Computed values

compound; symmetry; case; functional; remark; result; lab value
tetragonal lithium osmium nitride Li6OsN4; #137; -; r²SCAN; -; "E_above_hull 0.0 meV per atom; cohesive energy per atom 3.85 eV per atom; crystallographic density Dx 4.46 g/cm^3; formation energy with SOC -0.514 eV per atom"; -
hexagonal dysprosium cobalt telluride Dy6CoTe2; #189; -; r²SCAN; -; mean Co spin magnetic moment including the spin polarization it induces 2.09 Bohr magnetons; -
tetragonal calcium nickel rhodium silicide Ca2NiRhSi2; #115; -; r²SCAN; -; "magnetic polarization J 0.076 T; spin polarization at EF 4 %"; -
Si–As–Te glass (33 at.% Si, 9 at.% As and 58 at.% Te); -; -; r²SCAN+rVV10; "a learned potential made the glass; this method failed its lab check; its conductivities tend to be low"; "harmonic (Allen-Feldman) thermal conductivity at 100 K 0.108 W/(m K); harmonic (Allen-Feldman) thermal conductivity at 150 K 0.115 W/(m K); harmonic (Allen-Feldman) thermal conductivity at 200 K 0.118 W/(m K); harmonic (Allen-Feldman) thermal conductivity at 250 K 0.120 W/(m K); harmonic (Allen-Feldman) thermal conductivity at 400 K 0.123 W/(m K); harmonic (Allen-Feldman) thermal conductivity at 500 K 0.123 W/(m K)"; -
rhombohedral ordered GeS1.5Se0.25Te0.25; #160; -; TM; doubtful: it includes the strain energy of another functional's geometry; formation energy from the elements -0.24 eV per atom; -
tetragonal ordered TiPdCuIn0.5Ga0.5; #115; -; r²SCAN; -; "closest Pd–Ga contact distance 2.63 Å; closest Ti–Cu contact distance 2.63 Å; closest Ti–Pd contact distance 2.63 Å; closest Cu–In contact distance 2.75 Å"; -
orthorhombic Mn2PtAl3 intermetallic; #47; parallel magnetic moments; GGA-PBEsol; -; "cell length c 8.660 Å; crystallographic density Dx 8.308 g/cm^3; mean distance to the closest neighbouring atom 2.538 Å"; -
cubic YMgAgCd intermetallic; #216; -; r²SCAN; -; "average Bader volume of Y 16.7 Å3; average Bader volume of Mg 7.4 Å3; average Bader volume of Ag 31.4 Å3; average Bader volume of Cd 32.3 Å3"; -
YbCu4Ag; F-43m; -; r²SCAN; -; N(EF) 0.71 per eV per atom; -
TaWCo6; P4/mmm; -; GGA-PBEsol; without LO-TO splitting; ω_max(Γ) 283 cm-1; -
tetragonal cesium silver chloride CsAgCl3; #139; -; r²SCAN+rVV10; -; "N_4d(EF) of Ag in states/(eV·Ag atom) 0.31; N_3p(EF) of Cl in states/(eV·Cl atom) 0.19"; -
cubic gallium tungsten sulfide GaW4S8; #216; -; r²SCAN; -; N(EF) 0.63 per eV per atom; -
RbBrCl6; C2/m; -; r²SCAN+rVV10; -; "magnitude of the Br quadrupole coupling constant 768 MHz; highest zero-field quadrupole resonance frequency of the Br nuclei 384 MHz"; -
I4/mmm zirconium trialuminide (001) on top of P4/mmm CoPt (001); -; -; r²SCAN+rVV10; -; "work of separation 4.45 J m⁻²; closest atomic contact across the interface 2.41 Å; junction contact potential -0.944 eV"; -
TaTiCo2; P4/mmm; -; PBEsol+DMFT; -; "largest long-lived d-shell local moment in the paramagnetic state 0.477 Bohr magnetons; maximum short-time (τ = 0) d-shell moment 1.615 Bohr magnetons; quasiparticle mass enhancement 1/Z 1.637"; -
P-6m2 niobium nitride (10-10) on top of P-4m2 Ga2AsP (100) [zincblende (110)]; -; -; r²SCAN+rVV10; -; "closest atomic contact across the interface 1.76 Å; interfacial dipole energy 1.67 eV"; -
Rb2PuBr2Cl4; C2/m; -; r²SCAN+U; -; "average Bader volume of Rb 30.2 Å3; average Bader volume of Pu 18.2 Å3; average Bader volume of Br 41.4 Å3; average Bader volume of Cl 35.3 Å3"; -
CuAu-ordered CuInTe2; P-4m2; -; r²SCAN+rVV10; -; "root-mean-square displacement of Cu along one axis at 0 K 0.053 Å; root-mean-square displacement of In along one axis at 0 K 0.043 Å; root-mean-square displacement of Te along one axis at 0 K 0.040 Å"; -
rhombohedral Ti2Ge5C7; #160; under biaxial strain of +2.4% in the (0001) plane; HSE; -; calculated Eg (direct) 2.471 eV; -
orthorhombic iron aluminum titanium oxide FeAlTiO5; #36; gap: HSE06, wavelength: 589, thickness: 500; r²SCAN+U with independent particles and HSE06's gap, where absorption reaches 1 per μm; by direct transitions alone, 0.21 eV above the indirect gap; photon energy at which the absorption coefficient reaches 1 μm⁻¹ 3.90 eV; -
C8H20N14Ni; P-1; -; r²SCAN+rVV10; -; "zz component of the Ni electric-field-gradient tensor in its principal axis system 2.79 ×10²¹ V/m²; quadrupole asymmetry parameter for nickel 0.17; magnitude of the Ni quadrupole coupling constant 10.9 MHz; highest zero-field quadrupole resonance frequency of the Ni nuclei 5.49 MHz"; -
rhombohedral yttrium molybdenum oxide Y3MoO6; #148; -; r²SCAN+U; -; "closest Mo–O contact distance 2.13 Å; closest Y–O contact distance 2.22 Å"; -
B4C; Cm; temperature: 300; Boltzmann equation in PET-OMAD, on a structure that the potential relaxed and DFT didn't; -; "off-diagonal fraction κOD/κL at 300 K (phonon Boltzmann transport, MLFF) 0.32 %; 4-phonon scattering normalised by total scattering for heat-transporting modes at 300 K (phonon Boltzmann equation, MLFF) 1.7 %; phonon mean free path at 50% cumulative lattice thermal conductivity at 300 K (BTE, machine-learning potential) 250.5 nm; κ_lat (a axis, 300 K, MLIP-BTE) 99.52 W/(m K); κph,b (300 K, MLIP + BTE) 102.57 W/(m K); κL along c at 300 K (MLIP-BTE) 103.94 W/(m K)"; B4C (R-3m): thermal conductivity = 27.63 W/(m K), thermal conductivity = 27 W/(m K) (ceramic, 298 K, typical recommended value)
tetragonal SrLi2GeSe4; #121; at 1 GPa; HSE; -; "strong-absorption onset (α = 10 μm⁻¹) 3.869 eV; reflectance R at λ = 589 nm 17.43 %; real refractive index (589 nm) 2.433; optical constant k at λ = 589 nm 0.000; real refractive index (193 nm) 2.666; optical constant k at λ = 193 nm 1.794"; -
monoclinic francium gold copper sulfide FrAu2CuS2; #12; -; r²SCAN; -; "lowest zone-centre optic mode frequency (negative when imaginary) 40.24 cm-1; mean clamped-ion dielectric constant 4.965; long-wavelength index of refraction (isotropic average) 2.228"; -
rhombohedral rubidium neptunium plutonium telluride Rb4NpPu3Te8; #166; -; r²SCAN+rVV10; -; magnetic polarization J 0.36 T; -
triclinic C24H20Cl2O2; #2; -; r²SCAN+rVV10; -; "zz component of the O electric-field-gradient tensor in its principal axis system -18.2 ×10²¹ V/m²; quadrupole asymmetry parameter for oxygen 0.30; magnitude of the O quadrupole coupling constant 11.2 MHz; highest zero-field quadrupole resonance frequency of the O nuclei 3.31 MHz; zz component of the Cl electric-field-gradient tensor in its principal axis system 34.7 ×10²¹ V/m²; quadrupole asymmetry parameter for chlorine 0.15"; -
rhombohedral FeCo5Pd intermetallic; #160; -2.4% uniaxial deformation along [11-20], cell otherwise fixed; EAM (force field); -; "strain energy 6.063 meV per atom; longitudinal stress in uniaxial tension (+) or compression (−) -7.118 GPa"; -
orthorhombic Ag4Al3 intermetallic; #71; under biaxial strain of +2% in the (001) plane; r²SCAN; -; calculated band gap Eg 0.00 eV; -
triclinic Sr2P4O12·6H2O(010) surface; #2; terminated by 2 H over H and O, from the bulk band edges; HSE; -; E_vac − E_CBM 0.60 eV; -
perovskite yttrium orthoscandate; -; neutral Sc vacancy (VSc), Sc-rich; r²SCAN; -; unrelaxed E_form 15.57 eV; -
rhombohedral potassium gadolinium telluride KGdTe2; #166; +1.6% uniaxial deformation along [0001]; PET-OMat-S (machine-learned potential); -; lowest zone-centre optic mode frequency (negative when imaginary) 82.10 cm-1; -